{"formula": "Y5Pt4", "sg": "C2/m", "xc": "MACE-MPA-0 (machine-learned potential)", "unit cell volume (Z = 2) [Å³]": 441.4}